DFT results

| formula | space group | theory | optical absorption edge at 1 μm⁻¹ (direct transitions only) [eV] | theoretical absorption onset energy minus bandgap [eV] | optical absorption edge at 10 μm⁻¹ (direct transitions only) [eV] | absorption coefficient at 589 nm from direct transitions [per μm] | ideal solar cell efficiency η (thickness L = 0.5 μm, direct absorption) [%] |
|---|---|---|---|---|---|---|---|
| Ba3Sb2(PO4)4 | C2/c, monoclinic | r2SCAN shifted to the HSE06 gap | 5.56 | 0.09 | 5.76 | 0.00 | 0.0 |